Simulation summary

According to r2SCAN+rVV10, SrSnF4 (P4/nmm) has a volume of the unit cell (Z = 2) of 183.8 Å³ and a volume per atom of 15.32 Å³.
At the DFT-r2SCAN level, YMnRuC2 (I-4m2) shows a volume of the unit cell (Z = 2) of 127.7 Å³.
At the DFT (LDA) level, CsKP2O4 (C2) shows a volume of the unit cell of 283.0 Å³ and a number of formula units Z of 2.
At the PET-MAD-S 1.6 (machine-learned potential) level, ScPb2PS6 (Fm-3m) shows a volume of the unit cell of 849.2 Å³, a number of formula units Z of 4 and a volume per atom of 21.23 Å³.
According to DFT-r2SCAN, Ca3PtPd8 (R-3m) has a volume of the unit cell (hexagonal axes, 36 atoms) of 657.4 Å³ and a volume per atom of 18.26 Å³.
At the TM level, MgTiIrGa (F-43m) shows a volume of the unit cell (16 atoms) of 236.7 Å³ and a volume per atom of 14.80 Å³.
At the r2SCAN+rVV10 level, SrIrZn2 (Cm) shows a volume of the unit cell (8 atoms) of 174.0 Å³.
According to DFT-PBEsol, LuNbO4 (P-4m2) has a volume of the unit cell of 66.22 Å³ and a number of formula units Z of 1.
At the HSE06+D3 level, SnICl (Pnma) shows a volume of the unit cell of 357.8 Å³, a number of formula units Z of 4 and a volume per atom of 29.82 Å³.
At the r2SCAN+rVV10 level, K2SrB3CN2 (C2) shows a volume of the unit cell (Z = 2) of 445.9 Å³.
According to HSE06+D3, TlSe-type TlInTe2 (I4/mcm) has a volume of the unit cell of 491.2 Å³ and a number of atoms in the cell of 16.
According to vdW-DF3-opt2, half-Heusler LaPdBi has a volume of the unit cell (Z = 4) of 327.8 Å³.
According to DFT-PBE, Hf5CN4 (R-3m) has a volume of the unit cell (hexagonal axes) of 355.4 Å³ and a number of atoms in the cell of 30.
At the DFT-r2SCAN level, RhIn2 (Fmmm) shows a volume of the unit cell (24 atoms) of 506.7 Å³.
At the DFT-r2SCAN level, ZrOSe (P213) shows a volume of the unit cell (Z = 4) of 199.7 Å³.
According to r2SCAN+rVV10, Cs2InNbSe4 (I-42m) has a volume of the unit cell of 562.4 Å³ and a number of atoms in the cell of 16.